Simulation summary

Ag$_{2}$SnSe$_{2}$S in #36, neutral $\mathrm{V_{S}}$ center, S-rich by r2SCAN+rVV10 -> defect formation energy without geometry optimisation 2.71 eV, total magnetic moment change ΔM 0.0 Bohr magnetons
Y$_{3}$Ag$_{2}$Al$_{7}$ in #166, neutral $\mathrm{V_{Y}}$ center, site 6c at 0 0 0.14, Y-rich by r2SCAN -> defect formation energy without geometry optimisation 3.22 eV, total magnetic moment change ΔM 0.0 Bohr magnetons
Zn2Ge3O8 in C2/m, neutral Zn vacancy, Zn-rich by r2SCAN -> defect formation energy without geometry optimisation 7.43 eV
Sc$_{7}$BCl$_{12}$ in #146, neutral $\mathrm{V_{B}}$ center, B-rich by r2SCAN -> defect formation energy without geometry optimisation 2.98 eV, total magnetic moment change ΔM 3 Bohr magnetons